DFT results

r2SCAN with HSE06 band edges run on wurtzstannite copper cadmium germanium sulfide, antisite Cu on the Cd sublattice (Cu_Cd), in the growth that favours it most finished: formation energy with Fermi level in mid gap = 0.17 eV
r2SCAN run on Ir3 Rh3 Zr2 in Pmmm finished: interband ε2 (0.5 eV) = 30, interband ε2 (0.75 eV) = 37, interband ε2 (1 eV) = 51, interband ε2 (1.25 eV) = 46, interband ε2 (1.5 eV) = 32, interband ε2 (2 eV) = 22